Within r²SCAN+rVV10, Ba$_{2}$Mg$_{2}$As$_{2}$O (space group P6$_{3}$/mmc, #194) is found to have an absolute value of eQV_zz/h at the arsenic nucleus of 43.4 MHz, an As NQR frequency ν$_{NQR}$ (highest line) of 21.7 MHz, an EFG V$_{zz}$ (O) of 3.56 ×10²¹ V/m², a η of the EFG at O of 0.00, an absolute value of eQV_zz/h at the oxygen nucleus of 2.20 MHz and an O NQR frequency ν$_{NQR}$ (highest line) of 0.660 MHz.
Within r2SCAN, Ra$_{2}$AgIO$_{6}$ (space group Fm$\bar{3}$m, #225) is found to have a heat of formation of -1.6 eV/atom.
Within r²SCAN+rVV10, Rb2AcUS4 (space group P2/m) is found to have an average Bader volume of Rb of 28.6 Å^3, an average Bader volume of Ac of 25.0 Å^3, an average Bader volume of U of 22.5 Å^3 and an average Bader volume of S of 35.1 Å^3.
Within r2SCAN, La15YMg4 (space group P4/mmm) is found to have a magnetic moment per atom of 0.0 μB per atom.
ZrTi$_{2}$SnS$_{8}$ (space group C2/m, #12) was studied in r2SCAN, where its heat of formation equals -1.3 eV/atom.
Within r²SCAN+rVV10, InSb$_{3}$Se$_{6}$ (space group P2$_{1}$/m, #11) is found to have a heat of formation of -0.4 eV/atom.
Within r2SCAN, ScZr2 (space group C2/m) is found to have an EFG V$_{zz}$ (Sc) of 1.55 ×10²¹ V/m², a η of the EFG at Sc of 0.71, an absolute value of eQV_zz/h at the scandium nucleus of 8.27 MHz and a Sc NQR frequency ν$_{NQR}$ (highest line) of 1.68 MHz.
Within r2SCAN, LiSrRhF$_{6}$ (space group P312, #149) is found to have a hole effective mass along the c axis of 26 m₀.
Within r2SCAN, Sr$_{3}$Al$_{2}$SnSi (space group Imm2, #44) is found to have a volume-specific absorption cross-section σ$_{abs}$/V of a small sphere in H₂O (400–700 nm) of 12 μm²/μm³ and a volume-specific absorption cross-section σ$_{abs}$/V of a small sphere in H₂O (700–1350 nm) of 4.0 μm²/μm³.
ScHf$_{2}$N$_{3}$ (space group P$\bar{3}$m1, #164) was studied in r2SCAN, where its second-order elastic constant C$_{11}$ equals 497 GPa, its second-order elastic constant C$_{12}$ equals 130 GPa, its second-order elastic constant C$_{13}$ equals 145 GPa, its second-order elastic constant C$_{33}$ equals 473 GPa, its second-order elastic constant C$_{44}$ equals 195 GPa and its second-order elastic constant C$_{14}$ equals 23.8 GPa.
Hf$_{2}$CoRhSb$_{2}$ (space group I$\bar{4}$2d, #122) was studied in r2SCAN, where its atomic volume equals 19 Å³/atom.
ordered In$_{0.2}$Ga$_{0.4}$Al$_{0.4}$As (space group Imm2, #44) was studied in MS-PBEl, where its computed band gap E$_{g}$ equals 1.0 eV.
Within r2SCAN, Ni$_{3}$In$_{2}$Ge (space group P6/mmm, #191) (-0.8% biaxial strain in the (11-20) plane) (remark: without LO-TO splitting) is found to have a highest-frequency Γ mode without LO–TO splitting of 306 cm^-1.
Within r2SCAN, Ba$_{2}$Pt$_{6}$SnAs (space group C2/m, #12) is found to have a volume-specific absorption cross-section σ$_{abs}$/V of a small sphere in H₂O (400–700 nm) of 18 μm²/μm³ and a volume-specific absorption cross-section σ$_{abs}$/V of a small sphere in H₂O (700–1350 nm) of 5.6 μm²/μm³.
Within r2SCAN, La$_{2}$In$_{8}$Sn (space group P4/mmm, #123) is found to have a Drude plasma energy ħΩ_p of 4.32 eV, an rms Fermi velocity ⟨v_F²⟩^(1/2) of 6.32 ×10⁵ m/s, a figure of merit ρ$_{0λ}$ of 18.3 ×10⁻¹⁶ Ω m², a lowest plasma frequency ω$_{p}$ of 4.31 eV, a max. plasma freq. of 4.33 eV and a ρλ product along the best axis of 17.5 ×10⁻¹⁶ Ω m².
Na$_{2}$SeO$_{4}$ (space group Fddd, #70) (at 300 K) was studied in r2SCAN, where its lattice thermal conductivity (k$_{L}$) equals 1.8 W/(m·K), its lattice thermal conductivity κ$_{pure}$ of isotopically pure material equals 1.8 W/(m·K), its lattice thermal diffusivity equals 0.75 mm²/s and its isochoric heat capacity Cv equals 2.33 MJ/(m³ K).